Task: estimate the r²SCAN+rVV10 result for Zr2AsSe6 (C2/m).
Answer: electric field gradient V_zz at Zr -2.01 ×10²¹ V/m², (V_xx − V_yy)/V_zz at the Zr site 0.28, magnitude of C_Q(Zr) 8.53 MHz, frequency of the uppermost Zr NQR line 2.52 MHz, electric field gradient V_zz at As 4.33 ×10²¹ V/m² and (V_xx − V_yy)/V_zz at the As site 0.13

Q: What does r2SCAN meta-GGA give for orthorhombic AuC2Ti4 (Cmcm)?
A: The electric field gradient V_zz at C is -0.22 ×10²¹ V/m² and the (V_xx − V_yy)/V_zz at the C site is 0.29.

Task: estimate the r²SCAN+rVV10 result for triclinic C9H9N5O (P-1).
Answer: electric field gradient V_zz at O -13.2 ×10²¹ V/m², (V_xx − V_yy)/V_zz at the O site 0.64, magnitude of C_Q(O) 8.18 MHz and frequency of the uppermost O NQR line 2.30 MHz

Q: What does r²SCAN+U+rVV10 give for Tl3TiBr6 (P21/c)?
A: The electric field gradient V_zz at Ti is 8.19 ×10²¹ V/m², the (V_xx − V_yy)/V_zz at the Ti site is 0.20, the magnitude of C_Q(Ti) is 48.9 MHz and the frequency of the uppermost Ti NQR line is 10.4 MHz.